DFT results

monoclinic La6Ir2TeSe3 in No. 12 by r2SCAN+rVV10 -> E_hull 22 meV/atom, cohesion energy 5.95 eV atom⁻¹, Fermi-level density of states 0.51 per eV per atom, γ_band 14.3 mJ/(mol K²), crystallographic density Dx 7.55 g/cm^3, formation energy with SOC -1.672 eV atom⁻¹